Simulation summary

hexagonal Bi2 Cr1 Sc6 in P6̄2m was studied in r²SCAN, where its μ_0M_s equals 0.049 T and its spin polarisation P(E_F) equals 34 %.
Ce3BiO4Cl4 in Pmm2 was studied in r2SCAN+U, where its μ_0M_s equals 0.15 T.
Within r2SCAN+U, trigonal Br6 Ca1 Tl1 U1 in P3̄1c is found to have a μ_0M_s of 0.10 T.
Within r2SCAN+U, TlCuPuBr5 in C2/c is found to have a μ_0M_s of 0.21 T.
Within r2SCAN+U, trigonal O8 P2 Tl1 U1 in P3̄m1 is found to have a μ_0M_s of 0.055 T.
tetragonal Ir1 Ru4 Ti5 in P4/mmm was studied in r²SCAN, where its μ_0M_s equals 0.013 T and its spin polarisation P(E_F) equals 11 %.
cubic Cr1 Mn1 V2 in F4̄3m was studied in r²SCAN, where its μ_0M_s equals 0.083 T and its spin polarisation P(E_F) equals -34 %.
monoclinic Ir2 Ni3 Rh3 in C2/m was studied in r²SCAN, where its μ_0M_s equals 0.41 T and its spin polarisation P(E_F) equals -4 %.
Within r²SCAN, tetragonal Lu1 Sb1 Zr1 in I4/mmm is found to have a μ_0M_s of 0.019 T and a spin polarisation P(E_F) of -11 %.
Within r²SCAN, tetragonal Ac1 O1 P1 Tc1 in P4/nmm is found to have a μ_0M_s of 0.050 T and a spin polarisation P(E_F) of -26 %.
Within r2SCAN+U+rVV10, tetragonal Ag1 Br6 K2 Ni1 in I4/m is found to have a μ_0M_s of 0.042 T and a spin polarisation P(E_F) of 100 %.
Within r²SCAN, monoclinic In1 Ta2 Ti4 in C2/m is found to have a μ_0M_s of 0.44 T and a spin polarisation P(E_F) of -8 %.